Simulation summary

Formula & Symmetry & System & Functional & Remark & Result \\
\hline
K2AgAs3Se6 & P2_1/c & V_{Se} center, site 4e at 0.09 0.22 0.06, in the growth that favours it most & r2SCAN+rVV10 with HSE06 band edges & further charges may be stable & formation energy (charge +1, Fermi level at VBM) 0.67 eV; formation energy (charge 0, Fermi level at VBM) 1.36 eV \\
zirconium molybdate (ZrMo2O8) & C2/m & O_{i} center, in the growth that favours it most & r2SCAN+rVV10 with HSE06 band edges & - & formation energy (charge 0, Fermi level at VBM) 2.37 eV; formation energy (charge -1, Fermi level at VBM) 5.72 eV \\
SrMgB2O5 & P2_1/c & N_{O} center, site 4e at 0.28 0.08 0.55, in the growth that favours it most & r2SCAN with HSE06 band edges & - & formation energy (charge +1, Fermi level at VBM) 1.78 eV; formation energy (charge 0, Fermi level at VBM) 2.54 eV; formation energy (charge -1, Fermi level at VBM) 5.05 eV \\
lithium ditungstate (Li2W2O7) & P-1 & V_{Li} center, site 2i at 0.31 0.24 0.4, in the growth that favours it most & r2SCAN with HSE06 band edges & - & formation energy (charge +1, Fermi level at VBM) 1.97 eV; formation energy (charge 0, Fermi level at VBM) 2.21 eV; formation energy (charge -1, Fermi level at VBM) 3.59 eV \\
SrAg2SiS4 & I222 & Al_{Si} center, in the growth that favours it most & r2SCAN with HSE06 band edges & - & formation energy (charge 0, Fermi level at VBM) 0.04 eV; formation energy (charge -1, Fermi level at VBM) 0.07 eV \\
BiSb3Se6 & P2_1/m & Sb_{i} center, in the growth that favours it most & r2SCAN+rVV10 with HSE06 band edges & further charges may be stable & formation energy (charge +3, Fermi level at VBM) -0.30 eV; formation energy (charge +1, Fermi level at VBM) 1.06 eV \\
Ba3W2O9 & R-3c & V_{O} center, site 18e at 0.85 0 0.25, in the growth that favours it most & r2SCAN with HSE06 band edges & further charges may be stable & formation energy (charge +2, Fermi level at VBM) -4.93 eV; formation energy (charge +1, Fermi level at VBM) -2.07 eV; formation energy (charge 0, Fermi level at VBM) 0.90 eV \\
ordered W0.5Mo0.5S2 & Cmm2 & F_{S} center, site 4e at 0 0.12 0.33, in the growth that favours it most & r2SCAN+rVV10 with HSE06 band edges & - & formation energy (charge +1, Fermi level at VBM) 0.71 eV; formation energy (charge 0, Fermi level at VBM) 1.42 eV; formation energy (charge -1, Fermi level at VBM) 2.77 eV \\